When ZnTe (F-43m) is measured, the electronic permittivity is 7.3 (optical dielectric constant). When ZnTe (cubic, point group -43m, F-43m) is measured, the refractive index is 2.93 (single crystal, at 690 nm). DFT-HSE06 predicts that ZnTe (zinc telluride) (P6422, no. 181) has a high-frequency dielectric constant ε∞ of 10.1, a refractive index of 3.17, a birefringence of 0.322, a reflectivity below the band gap of 0.271 and an electronic polarizability αe of 9.14 Å³ per formula unit.

DFT-HSE06 gives BiInS3 (P21/m, no. 11) a high-frequency dielectric constant ε∞ of 8.58, a refractive index of 2.93, a birefringence of 0.515, a reflectivity below the band gap of 0.241 and an electronic polarizability αe of 21.2 Å³ per formula unit.

r²SCAN and r²SCAN+rVV10 predicts that TiGeTe6 (C2/m, no. 12) has a high-frequency dielectric constant ε∞ of 22.7, an ionic contribution to the dielectric constant of 20.8, a refractive index of 4.77, a birefringence of 2.522, a reflectivity below the band gap of 0.427 and an electronic polarizability αe of 50.0 Å³ per formula unit.

DFT-HSE06 predicts that ZnIn2O4 (Pnma) has a high-frequency dielectric constant ε∞ of 4.01, a refractive index of 2.00, a birefringence of 0.029, a reflectivity below the band gap of 0.112 and an electronic polarizability αe of 10.8 Å³ per formula unit.

DFT-r2SCAN gives BaSrPdO3 (Imm2, no. 44) a high-frequency dielectric constant ε∞ of 5.39, an ionic contribution to the dielectric constant of 11.4, a refractive index of 2.32, a birefringence of 0.412, a reflectivity below the band gap of 0.158 and an electronic polarizability αe of 13.9 Å³ per formula unit.

DFT-HSE06 gives TlPaO3 (Pm-3m, no. 221) a high-frequency dielectric constant ε∞ of 5.14, a lowest zone-center optical phonon frequency of 54 cm^-1 and a max. Gamma-point phonon frequency (incl. LO/TO splitting) of 645 cm^-1.

DFT-r2SCAN predicts that BaGaON (Pca21, no. 29) has a high-frequency dielectric constant ε∞ of 4.68, an ionic contribution to the dielectric constant of 21.1, a refractive index of 2.16, a birefringence of 0.067, a reflectivity below the band gap of 0.135 and an electronic polarizability αe of 8.51 Å³ per formula unit.

DFT-HSE06 gives AuSiP (R3m, no. 160) a high-frequency dielectric constant ε∞ of 11.1, a refractive index of 3.33, a birefringence of 0.092, a reflectivity below the band gap of 0.290 and an electronic polarizability αe of 11.2 Å³ per formula unit.

DFT-HSE06 gives Ba3Ge2B6O16 (P-1, no. 2) a high-frequency dielectric constant ε∞ of 2.90, a refractive index of 1.70, a birefringence of 0.041, a reflectivity below the band gap of 0.067 and an electronic polarizability αe of 29.7 Å³ per formula unit.

DFT-HSE06 gives SrIrF6 (R-3) a high-frequency dielectric constant ε∞ of 2.26, a refractive index of 1.50, a birefringence of 0.021, a reflectivity below the band gap of 0.040 and an electronic polarizability αe of 8.99 Å³ per formula unit.

r²SCAN+U and HSE06 gives SrZnMnF6 (P312, no. 149) a high-frequency dielectric constant ε∞ of 2.10, an ionic contribution to the dielectric constant of 5.41, a refractive index of 1.45, a birefringence of 0.025, a reflectivity below the band gap of 0.034 and an electronic polarizability αe of 8.50 Å³ per formula unit.

Measurements on LiInSe2 (Pna21) find a refractive index of 2.2522 (single crystal, at 10000 nm, middle principal value, as-grown crystal, n_Y). r²SCAN and r²SCAN+rVV10 predicts that chalcopyrite lithium indium diselenide (I-42d, no. 122) has a high-frequency dielectric constant ε∞ of 5.37, an ionic contribution to the dielectric constant of 2.85, a refractive index of 2.32, a birefringence of 0.071, a reflectivity below the band gap of 0.158 and an electronic polarizability αe of 14.6 Å³ per formula unit.